Simulation summary

r2SCAN gives hexagonal KPd₂Hg₃ intermetallic (P6/mmm) a cell volume V of 142.0 Å³ and a number of atoms in the cell of 6.
r2SCAN gives Ag2HgSnTeSe3 (Cm) a unit cell volume of 472.3 Å³ and a number of atoms in the cell of 16.
MACE-MPA-0 (machine-learned potential) gives Si4GeCSn2 (Cm) a unit cell volume of 338.7 Å³ and a number of atoms in the cell of 16.
r2SCAN gives fluorite-type SrCl₂ (Fm-3m) a volume of the conventional unit cell of 342.7 Å³, a number of formula units Z of 4 and a volume per atom of 28.56 Å³.
PBEsol predicts that NiAu2Zn3 (P4/mmm) has a cell volume V (Z = 1) of 84.20 Å³.
PET-MAD-S 1.6 (machine-learned potential) gives YScAl3N5 (Imm2) a unit cell volume (20 atoms) of 207.1 Å³.
r2SCAN gives monoclinic scandium vanadium carbide Sc₂V₂C₃ (C2/m) a unit cell volume (Z = 2) of 171.8 Å³ and a volume per atom of 12.27 Å³.
r2SCAN predicts that tetragonal hafnium titanium antimonide HfTi₂Sb (P4₂/mmc) has a cell volume (8 atoms) of 153.9 Å³.
PET-OMat-S (machine-learned potential) predicts that cubic Co (Fm-3m) has a unit cell volume (4 atoms) of 43.47 Å³ and a volume per atom of 10.87 Å³.
HSE12s gives Sc2Zr2Si3GeAs4 (Fmm2) a conventional cell volume of 876.5 Å³ and a number of formula units Z of 4.
rVV10 gives hexagonal VSi₂ a cell volume (9 atoms) of 115.8 Å³.
PET-OMat-S (machine-learned potential) gives tetragonal TaNi₇ intermetallic (I4/mmm) a volume of the unit cell of 184.8 Å³ and a number of atoms in the cell of 16.
r2SCAN+rVV10 predicts that cubic PdGeS (P2₁3) has a unit cell volume (Z = 4) of 204.8 Å³.
r2SCAN+rVV10 gives Zr3Zn3N (Fd-3m) a conventional cell volume of 1747 Å³ and a number of atoms in the cell of 112.
r2SCAN predicts that monoclinic WO₂I₂ (C2/c) has a unit cell volume (20 atoms) of 508.0 Å³.
PET-OMat-S (machine-learned potential) gives FePd3Co3Al (P-4m2) a volume of the conventional unit cell (8 atoms) of 104.5 Å³.